First-principles data

Au2NbTa2 in No. 139 | DFT (r2SCAN) | unit cell volume (10 atoms) 175.6 Å³
Al5MoB2C2 in No. 156 | DFT (r2SCAN) | unit cell volume (Z = 1) 122.5 Å³
RbTl4Br5 in R-3m | r²SCAN+rVV10 | unit cell volume (hexagonal axes) 939.3 Å³ | number of atoms in the cell 30 | volume per atom 31.31 Å³
K2ZrSi3O9 in P63/m | r²SCAN+rVV10 | unit cell volume 419.4 Å³ | number of atoms in the cell 30 | volume per atom 13.98 Å³
Gd16Si7O40As in No. 1 | DFT (r2SCAN) | unit cell volume 835.2 Å³ | number of atoms in the cell 64 | volume per atom 13.05 Å³
Cu6Pd5Co in No. 71 | DFT (r2SCAN) | volume of the conventional unit cell (Z = 2) 312.0 Å³
Cd2AsCl in P3m1 | PET-OMAD-S+D3(BJ) (machine-learned potential) | conventional cell volume 109.2 Å³ | number of atoms in the cell 4 | volume per atom 27.30 Å³
CrAsSiO in No. 129 | hybrid DFT (HSE06) | unit cell volume (8 atoms) 154.7 Å³
Sn2Cd2S3Se in No. 6 | DFT (PBEsol) | conventional cell volume 178.6 Å³ | number of formula units Z 1
In5P2As3 in C2 | DFT (r2SCAN) | cell volume V 547.0 Å³ | number of formula units Z 2 | volume per atom 27.35 Å³
Sn2Zn2CaSr in No. 156 | PET-OMAD-S (machine-learned potential) | cell volume 145.2 Å³ | number of atoms in the cell 6 | volume per atom 24.21 Å³
MgCl2·H2O in No. 62 | r²SCAN+rVV10 | conventional cell volume 358.1 Å³ | number of atoms in the cell 24
InPd4Sn in No. 65 | hybrid DFT (HSE06) | cell volume 199.4 Å³ | number of formula units Z 2
AlIn3Sc2N6 in No. 10 | DFT (r2SCAN) | unit cell volume (Z = 1) 139.4 Å³
scheelite-type TcKO4 in No. 88 | hybrid DFT (HSE06) | cell volume (Z = 4) 424.6 Å³
marcasite-type RuAs2 in No. 58 | rev-vdW-DF2 | unit-cell volume (Z = 2) 101.9 Å³ | volume per atom 16.98 Å³
NbZr3N3 in No. 63 | DFT (r2SCAN) | unit-cell volume (Z = 4) 372.1 Å³ | volume per atom 13.29 Å³
VCo3N in Pm-3m | DFT (PBE) | unit cell volume (Z = 1) 52.74 Å³
Ta2VPd9 in P4/mmm | SevenNet-l3i5 (machine-learned potential) | cell volume 184.1 Å³ | number of atoms in the cell 12 | volume per atom 15.34 Å³
PdCr2C2 in Immm | DFT (PBE) | unit cell volume 205.4 Å³ | number of formula units Z 4
Zn2GeO4 in No. 74 | DFT (r2SCAN) | conventional cell volume 292.0 Å³ | number of formula units Z 4
CuNi8 in No. 139 | DFT (r2SCAN) | unit cell volume 190.8 Å³ | number of formula units Z 2 | volume per atom 10.60 Å³
FeNa2Se2 in No. 72 | DFT (r2SCAN) | unit-cell volume (Z = 4) 460.2 Å³
Ti6H in No. 162 | DFT (r2SCAN) | unit cell volume (Z = 1) 105.4 Å³